Compound, Symmetry, Theory, Result
LaSbTeO6, P6322, r²SCAN, M_tot per f.u. 0.00 μ_B
EuAu2Al2, P4/nmm, r²SCAN, net moment per formula unit 0.00 μB